Computed values

trigonal Al3PSb2 (P3m1)
functional: PET-OMAD-S (machine-learned potential)
lowest optical phonon at the zone centre (negative if imaginary): 43.88 cm⁻¹
mean linear thermal expansion coefficient at 300 K: 2.868 10⁻⁶/K
thermal expansion coefficient across the c axis at 300 K: 1.648 10⁻⁶/K
thermal expansion coefficient along the c axis at 300 K: 5.309 10⁻⁶/K
mean Grüneisen parameter at 300 K: 0.356
heat capacity at constant pressure at 300 K: 133.74 J/(mol K)

tetragonal GeO2
functional: DFT (PBEsol)
lowest optical phonon at the zone centre (negative if imaginary): 150.8 cm⁻¹
mean linear thermal expansion coefficient at 300 K: 5.478 10⁻⁶/K
thermal expansion coefficient across the c axis at 300 K: 6.907 10⁻⁶/K
thermal expansion coefficient along the c axis at 300 K: 2.621 10⁻⁶/K
mean Grüneisen parameter at 300 K: 1.199
heat capacity at constant pressure at 300 K: 52.35 J/(mol K)
measured: linear thermal expansion coefficient 4.51 10⁻⁶/K (tetragonal, 300 K, directional average), linear thermal expansion coefficient 7.01 10⁻⁶/K (tetragonal, in the basal plane, 300 K), linear thermal expansion coefficient 1.7 10⁻⁶/K (rutile, along c, 298 K), Grüneisen parameter 1.166 (rutile, 293 K, thermal, from Hill average bulk modulus, ultrasonic pulse), heat capacity 50.166 J/(mol K) (crII, 298.15 K)